DFT results

disodium hydrogen phosphite (Na₂HPO₃) [P2₁/c]
functional: DFT-HSE06
calculated min. direct gap: 7.71 eV
calculated band gap in the presence of spin-orbit coupling: 7.60 eV